DFT results

r2SCAN+U, harmonic, at constant volume predicts that rutile CrO2 has a phonon heat capacity at 298 K in the harmonic approximation (r2SCAN+U) of 53.1 J/(mol K).

r2SCAN+U, harmonic, at constant volume gives Li2Ni5FeO8 (Cmmm, #65) a phonon heat capacity at 298 K in the harmonic approximation (r2SCAN+U) of 318 J/(mol K).

r2SCAN+U, harmonic, at constant volume gives Li4WO5 (Cc, #9) a phonon heat capacity at 298 K in the harmonic approximation (r2SCAN+U) of 183 J/(mol K).

r2SCAN+U, harmonic, at constant volume predicts that Sr2MnFeO6 (Fm-3m, #225) has a phonon heat capacity at 298 K in the harmonic approximation (r2SCAN+U) of 209 J/(mol K).

r2SCAN+U, harmonic, at constant volume predicts that TiNb3O6 (R-3, #148) has a phonon heat capacity at 298 K in the harmonic approximation (r2SCAN+U) of 190 J/(mol K).

r2SCAN+U, harmonic, at constant volume predicts that AlTiO3 (Pnma, #62) has a phonon heat capacity at 298 K in the harmonic approximation (r2SCAN+U) of 86.5 J/(mol K).

harmonic phonons (r2SCAN+U, with PBEsol+U's Born charges) gives Li2MoO3 (C2/m, #12) a phonon heat capacity at 298 K in the harmonic approximation (r2SCAN+U) of 114.6 J/(mol K).

r2SCAN+U+rVV10, harmonic, at constant volume predicts that Hg2CrO5 (P-1) has a phonon heat capacity at 298 K in the harmonic approximation (r2SCAN+U) of 153.6 J/(mol K).

r2SCAN+U, harmonic, at constant volume predicts that BeCo2O4 (Fd-3m, #227) has a phonon heat capacity at 298 K in the harmonic approximation (r2SCAN+U) of 107.8 J/(mol K).